First-principles data

[PET-MAD-S 1.6 (machine-learned potential)] orthorhombic HfWCN (Pmn21): volume of the conventional unit cell = 90.00 Å³, number of atoms in the cell = 8
[PET-OMat-S (machine-learned potential)] Sr4PbTe5 (I4/mmm): conventional cell volume (Z = 2) = 751.2 Å³
[r²SCAN] triclinic copper zinc tin oxide (Cu2ZnSnO4) (P1): unit cell volume (24 atoms) = 300.3 Å³
[r²SCAN+rVV10] Ba2Cu (Pnma): cell volume V = 526.2 Å³, number of formula units Z = 4
[r²SCAN] orthorhombic manganese iron boride (MnFe2B4) (Immm): unit cell volume = 111.0 Å³, number of atoms in the cell = 14
[GGA-PBEsol] rhombohedral Bi (R-3m): unit cell volume (hexagonal axes, 6 atoms) = 207.7 Å³, volume per atom = 34.62 Å³
[PET-OMAD-S (machine-learned potential)] hexagonal Ti4InC2As (P-6m2): volume of the conventional unit cell = 110.4 Å³, number of atoms in the cell = 8
[r²SCAN] orthorhombic intermetallic Sr6MgZn2 (Immm): conventional cell volume = 1459 Å³, number of formula units Z = 4, volume per atom = 40.54 Å³
[vdW-DF-cx] NaBH4 (P42/nmc): unit cell volume = 109.7 Å³, number of atoms in the cell = 12, volume per atom = 9.140 Å³
[rev-vdW-DF2] orthorhombic Cl3F (Cmc21): conventional cell volume (Z = 4) = 370.1 Å³, volume per atom = 23.13 Å³
[Stillinger-Weber (force field)] hexagonal CdTe: conventional cell volume (Z = 2) = 135.9 Å³
[GGA-PBEsol] monoclinic intermetallic Ru4IrRhCo8 (Pm): cell volume (14 atoms) = 166.6 Å³